Computed values

Crystal & Symmetry & Functional & Remark & Result \\
\hline
La–Al–O–N glass (22.5 at.% La, 20.8 at.% Al, 40.3 at.% O and 16.4 at.% N) & - & r2SCAN+rVV10 & a learned potential made the glass & density d 5.12 g/cm^3 \\
Ba$_3$CuSb$_2$O$_9$ & C2/m, #12 & DFT (r2SCAN) & - & DOS effective mass m$_d$* of the conduction band 0.33 mₑ; effective density of states at the conduction band edge at 300 K 4.8e+18 per cm³; energy separation to the next conduction band of the same spin 0.23 eV; m$_h$ 2.0 mₑ; hole DOS effective mass 4.0 mₑ; effective density of states in the valence band at 300 K 2e+20 per cm³ \\